Computed values

formula & space group & theory & remark & result \\
\hline
Rb2SrMnBr6 & Fm-3m & r2SCAN+U+rVV10 & - & E_above_hull 59 meV/atom; calculated density 3.76 g/cm3 \\
C6H6BrN5 & P21, #4 & r2SCAN+rVV10 & - & E_above_hull 274 meV/atom; cohesive energy Ec 4.76 eV atom⁻¹; calculated density 1.90 g/cm3 \\
YRhZn4 & F-43m & DFT (r2SCAN) & - & E_above_hull 0.0 meV/atom; cohesive energy Ec 3.09 eV atom⁻¹; calculated density 8.13 g/cm3 \\
Cs2GeI4 & I4/mmm & r2SCAN+rVV10 & - & E_above_hull 14 meV/atom; cohesive energy Ec 2.80 eV atom⁻¹; calculated density 4.36 g/cm3; DFT+SOC formation energy -1.154 eV atom⁻¹ \\
Sr2CoPoO6 & P21/c, #14 & r2SCAN+U & - & E_above_hull 20 meV/atom; calculated density 6.68 g/cm3; DFT+SOC formation energy -1.945 eV atom⁻¹ \\
La7ZnCl12 & R-3, #148 & r2SCAN+rVV10 & - & E_above_hull 76 meV/atom; cohesive energy Ec 4.62 eV atom⁻¹; calculated density 4.04 g/cm3 \\
C12H17Cl2NO4 & P-1, #2 & r2SCAN+rVV10 & - & E_above_hull 237 meV/atom; cohesive energy Ec 4.52 eV atom⁻¹; calculated density 1.52 g/cm3 \\
GdBiF6 & Amm2 & DFT (r2SCAN) & - & E_above_hull 22 meV/atom; cohesive energy Ec 4.94 eV atom⁻¹; calculated density 7.66 g/cm3; DFT+SOC formation energy -3.411 eV atom⁻¹ \\
NiAl2S4 & P4122, #91 & DFT (r2SCAN) & - & E_above_hull 0.0 meV/atom; cohesive energy Ec 4.42 eV atom⁻¹; calculated density 3.28 g/cm3 \\
(H3O)HSO4 & P21/c, #14 & r2SCAN+rVV10 & - & E_above_hull 0.0 meV/atom; cohesive energy Ec 3.88 eV atom⁻¹; calculated density 2.09 g/cm3 \\
Y(SeO3)F & P21/c, #14 & DFT (r2SCAN) & - & E_above_hull 3 meV/atom; cohesive energy Ec 5.26 eV atom⁻¹; calculated density 4.82 g/cm3 \\
C11H23FeN2SSi2 & P-1 & r2SCAN+rVV10 & - & E_above_hull 138 meV/atom; cohesive energy Ec 4.34 eV atom⁻¹; calculated density 1.41 g/cm3 \\
Rb2RaCd2O4 & C2/m, #12 & DFT (r2SCAN) & - & E_above_hull 12 meV/atom; cohesive energy Ec 3.37 eV atom⁻¹; calculated density 5.80 g/cm3; DFT+SOC formation energy -1.542 eV atom⁻¹ \\
PbRhIO6 & P312 & DFT (r2SCAN) & - & E_above_hull 35 meV/atom; cohesive energy Ec 3.72 eV atom⁻¹; calculated density 6.92 g/cm3; DFT+SOC formation energy -0.718 eV atom⁻¹ \\
Sr2CuNpO6 & C2/m & r2SCAN+U & - & E_above_hull 29 meV/atom; calculated density 6.88 g/cm3; DFT+SOC formation energy -2.864 eV atom⁻¹ \\
NpCl2F5 & P-1, #2 & r2SCAN+rVV10 & - & E_above_hull 48 meV/atom; cohesive energy Ec 4.20 eV atom⁻¹; calculated density 4.44 g/cm3; DFT+SOC formation energy -2.716 eV atom⁻¹ \\
TlAg2RhF8 & P2/m, #10 & DFT (r2SCAN) & - & E_above_hull 35 meV/atom; cohesive energy Ec 3.34 eV atom⁻¹; calculated density 6.08 g/cm3; DFT+SOC formation energy -1.637 eV atom⁻¹ \\
LiTl2SnI5 & Cmc21, #36 & r2SCAN+rVV10 & - & E_above_hull 2 meV/atom; cohesive energy Ec 2.70 eV atom⁻¹; calculated density 5.82 g/cm3; DFT+SOC formation energy -0.755 eV atom⁻¹ \\
RbNaCoO3 & C2/c & r2SCAN+U & - & E_above_hull 45 meV/atom; calculated density 4.24 g/cm3 \\
Sr5CaTe6 & C2/m, #12 & r2SCAN+rVV10 & - & E_above_hull 6 meV/atom; cohesive energy Ec 4.26 eV atom⁻¹; calculated density 4.76 g/cm3; DFT+SOC formation energy -2.007 eV atom⁻¹ \\
Cs2LiCdBr5 & Cmc21 & r2SCAN+rVV10 & - & E_above_hull 32 meV/atom; cohesive energy Ec 2.97 eV atom⁻¹; calculated density 4.16 g/cm3 \\
LiBrF4 & C2/c, #15 & DFT (r2SCAN) & - & E_above_hull 0.0 meV/atom; cohesive energy Ec 2.76 eV atom⁻¹; calculated density 3.22 g/cm3 \\
TmBO3 & C2/c & DFT (r2SCAN) & 4f levels left out & E_above_hull 0.0 meV/atom; calculated density 7.25 g/cm3 \\
Sr2FeCrO6 & P1, #1 & r2SCAN+U & - & E_above_hull 70 meV/atom; calculated density 5.46 g/cm3 \\